r2SCAN predicts that Sc6MnBi2 (P-62m) has a calculated density of 5.76 g/cm3.
r2SCAN predicts that scheelite-type LaAsO4 has a calculated density of 5.77 g/cm3, a decomposition energy (negative if stable) of 8 meV per atom and a cohesive energy of the solid of 5.63 eV atom⁻¹.